Calculated properties

| formula | symmetry | case | theory | result |
|---|---|---|---|---|
| Al2 Eu1 Ge2 | P-3m1 | (0001) face, outermost layer half a plane of Eu, subsurface Ge | r2SCAN | surface energy γ 1.1 J m⁻² |
| C28H26Mn2N4O10 | P-1 | - | r²SCAN+rVV10 shifted to the HSE06 gap | refractive index at 589 nm for light polarized at 25° to a 1.56; index of refraction at 589 nm for light polarized 29° from the c-axis 1.82; refractive index n at 46° from [010] (λ = 589 nm) 1.94 |